First-principles data

* BaCa₂SeO₆ (R3̄): DFT (PBEsol) bulk modulus 102 GPa
* Sr2YAlS5 (Cmc21): r2SCAN meta-GGA (remark: signs depend on the cell's orientation) electrons' part of the Pockels coefficient (r23) -0.57 pm/V, electrons' part of the Pockels coefficient (r42) -0.58 pm/V, electrons' part of the Pockels coefficient (r33) -0.30 pm/V, electrons' part of the Pockels coefficient (r51) 0.47 pm/V, electrons' part of the Pockels coefficient (r13) 0.44 pm/V